Calculated properties

Calculations on L12 LaPb3 with PET-OMAD-S (machine-learned potential) yield a unit cell volume of 118.0 Å³ and a number of formula units Z of 1.
Calculations on Na2PbSiSe4 [I-42m, tetragonal] with PET-OMat-S (machine-learned potential) yield a unit cell volume (Z = 2) of 448.3 Å³.
Calculations on rhombohedral perovskite praseodymium orthoaluminate with MACE-MPA-0 (machine-learned potential) yield a unit cell volume (hexagonal axes) of 329.7 Å³ and a number of atoms in the cell of 30.
Calculations on BaPtGa [P4/nmm] with vdW-DF-C09 yield a unit cell volume of 158.8 Å³, a number of atoms in the cell of 6 and a volume per atom of 26.46 Å³.
With r²SCAN+rVV10, we obtain for barium aluminum sulfide [I422, tetragonal] a unit cell volume of 353.1 Å³ and a number of formula units Z of 2.
With r2SCAN meta-GGA, we obtain for K2NiAs2 [Cmcm] a unit cell volume (Z = 4) of 526.6 Å³.
With r2SCAN meta-GGA, we obtain for Pt3Au5 [Cmmm] a unit cell volume of 266.6 Å³ and a number of formula units Z of 2.
With SevenNet-0 (machine-learned potential), we obtain for NiAl2 [Fm-3m, cubic] a unit cell volume of 178.3 Å³, a number of atoms in the cell of 12 and a volume per atom of 14.86 Å³.
With GGA-PBEsol, we obtain for Nb2W5 [R-3m, rhombohedral] a unit cell volume (hexagonal axes) of 338.8 Å³ and a number of formula units Z of 3.
Calculations on Cs2Zn2O3 [C2/m] with r2SCAN meta-GGA yield a unit cell volume of 260.8 Å³, a number of formula units Z of 2 and a volume per atom of 18.63 Å³.
Calculations on gadolinium(III) oxide [R-3, rhombohedral] with r2SCAN meta-GGA yield a unit cell volume (hexagonal axes, 60 atoms) of 948.0 Å³.
Calculations on V3Cu [Cmmm] with r²SCAN+D3(BJ) yield a unit cell volume (Z = 2) of 99.91 Å³.
With r2SCAN meta-GGA, we obtain for ScGeSi [Cmcm, orthorhombic] a unit cell volume of 212.2 Å³ and a number of atoms in the cell of 12.
With r2SCAN meta-GGA, we obtain for KF3 [P4/mbm, tetragonal] a unit cell volume (Z = 2) of 125.1 Å³.
Calculations on In4AsPSb2 [Cm, monoclinic] with GGA-PBEsol yield a unit cell volume of 487.5 Å³ and a number of formula units Z of 2.
Calculations on HfTi3Si4 [Pm, monoclinic] with GGA-PBEsol yield a unit cell volume of 120.8 Å³ and a number of atoms in the cell of 8.
With r2SCAN meta-GGA, we obtain for rubidium beryllium fluoroborate [R32, rhombohedral] a unit cell volume (hexagonal axes) of 337.2 Å³ and a number of atoms in the cell of 27.
Calculations on Au2Al2SSe3 [C2, monoclinic] with r2SCAN meta-GGA yield a unit cell volume of 378.2 Å³, a number of formula units Z of 2 and a volume per atom of 23.64 Å³.
Calculations on bismuth fluoride [Cmcm, orthorhombic] with r²SCAN+D3(BJ) yield a unit cell volume (16 atoms) of 214.8 Å³.
With vdW-DF-cx, we obtain for Ca2InTaO6 [P4/mmm] a unit cell volume of 134.2 Å³ and a number of atoms in the cell of 10.
With EAM (force field), we obtain for Co2PtNi2 [R-3m] a unit cell volume (hexagonal axes) of 177.3 Å³ and a number of formula units Z of 3.
With r2SCAN meta-GGA, we obtain for Ni2VGe [P4/mmm] a unit cell volume of 48.48 Å³ and a number of formula units Z of 1.
With PET-OMAD-S (machine-learned potential), we obtain for Pb2BeS2Se [P3m1, trigonal] a unit cell volume of 131.2 Å³ and a number of formula units Z of 1.
Calculations on Y8InGa3O2 [Pm, monoclinic] with GGA-PBEsol yield a unit cell volume of 336.6 Å³, a number of formula units Z of 1 and a volume per atom of 24.04 Å³.
Calculations on Be3HgS4 [P-43m, cubic] with PET-MAD-S 1.6 (machine-learned potential) yield a unit cell volume (Z = 1) of 136.3 Å³ and a volume per atom of 17.04 Å³.
Calculations on Mn5FeCo2As2 [P42/mmc, tetragonal] with r2SCAN meta-GGA yield a unit cell volume (Z = 2) of 276.8 Å³ and a volume per atom of 13.84 Å³.
With PET-OMat-S (machine-learned potential), we obtain for Ru2Rh2Co [Immm, orthorhombic] a unit cell volume of 132.9 Å³ and a number of atoms in the cell of 10.
Calculations on BiTe2Br4 [P-1, triclinic] with r²SCAN+D3(BJ) yield a unit cell volume of 497.3 Å³ and a number of formula units Z of 2.
With r2SCAN meta-GGA, we obtain for La4RhIrAu2 [P2/m, monoclinic] a unit cell volume (Z = 1) of 222.7 Å³.
Calculations on chalcopyrite silver indium diselenide [I-42d, tetragonal] with PET-MAD-S 1.6+D3(BJ) (machine-learned potential) yield a unit cell volume of 439.7 Å³, a number of atoms in the cell of 16 and a volume per atom of 27.48 Å³.
With GGA-PBEsol, we obtain for Ga7As3PSb3 [P1] a unit cell volume of 352.0 Å³ and a number of formula units Z of 1.
With PET-OMAD-S+D3(BJ) (machine-learned potential), we obtain for AlB5N3P3 [Cm, monoclinic] a unit cell volume (24 atoms) of 280.1 Å³ and a volume per atom of 11.67 Å³.